Calculated properties

Task: estimate the r2SCAN+rVV10 result for TaScN2 [P63/mmc].
Answer: unit cell volume (Z = 2) 85.28 Å³

Q: What does DFT-PBEsol give for InMg2CaO [P4/mmm]?
A: The unit cell volume (5 atoms) is 91.82 Å³.

Task: estimate the DFT-PBEsol result for CuTi4C2Sb [P-6m2].
Answer: unit cell volume 108.4 Å³ and number of formula units Z 1

Q: What does DFT-PBE give for Co2IrTa [P4/mmm]?
A: The volume of the conventional unit cell (4 atoms) is 52.61 Å³ and the volume per atom is 13.15 Å³.

Q: What does MACE-MPA-0 (machine-learned potential) give for NbTiGe2 [Cmmm]?
A: The unit cell volume is 132.5 Å³ and the number of formula units Z is 2.

Q: What does DFT-PBEsol give for AuVTi2 [Ama2]?
A: The unit-cell volume (16 atoms) is 243.9 Å³ and the volume per atom is 15.25 Å³.

Q: What does DFT-r2SCAN give for ScP3O9 [Cc]?
A: The unit cell volume is 693.2 Å³, the number of formula units Z is 4 and the volume per atom is 13.33 Å³.

Q: What does BKS (force field) give for SiO2 [P6222]?
A: The unit cell volume (9 atoms) is 124.3 Å³ and the volume per atom is 13.81 Å³.